First-principles data

## Pm-3m NiAl(110) on C2/m BaBiO3(10-1)
r2SCAN+rVV10 with HSE06 band edges results
remark: this method failed a lab check: a barrier's change between two metals on one substrate
electron Schottky barrier: -0.39 eV
hole Schottky barrier: 0.98 eV